GeSe (R$\bar{3}$m, No. 166) by r²SCAN+rVV10 => lattice strain on going from bulk to free-standing monolayer -3.7 %, bulk layer spacing d 3.91 angstrom, closest interlayer contact distance 2.91 angstrom
NbBS (R-3m) by r²SCAN+rVV10 => lattice strain on going from bulk to free-standing monolayer 0.0 %, bulk layer spacing d 9.53 angstrom, closest interlayer contact distance 3.60 angstrom
NbS$_2$ (P$\bar{3}$m1, No. 164) by r²SCAN+rVV10 => lattice strain on going from bulk to free-standing monolayer 0.0 %, bulk layer spacing d 5.92 angstrom, closest interlayer contact distance 3.46 angstrom